Computed values

Formula & Space group & Method & Volume of the conventional unit cell [Å³] & Number of formula units Z & Volume per atom [Å³] \\
\hline
NbRu₃Si₂ & P4/mmm & DFT-r2SCAN & 80.64 & 1 & 13.44 \\